Computed values

half-Heusler TiIrSb (F-43m, cubic) | WC | average volume per atom 19.1 Å^3/atom
Zr4Cr intermetallic (I4/m, tetragonal) | r²SCAN | elastic constant C11 118 GPa | elastic constant C12 53.1 GPa | elastic constant C13 77.9 GPa | elastic constant C33 121 GPa | elastic constant C44 41.9 GPa | elastic constant C66 27.8 GPa
titanium gallium carbide (Ti4GaC2) (Cmcm, orthorhombic), (001) face, terminated by Ti over C and, on the other side, terminated by TiGa over Ti | r²SCAN | average surface energy 2.17 J/m² | mean tensile surface stress τ (in-plane average) 2.7 N/m
lithium rhodium uranium sulfide (Li3Rh2US6) (C2/m, monoclinic) | r²SCAN | total magnetic moment per atom 0.00 μB/atom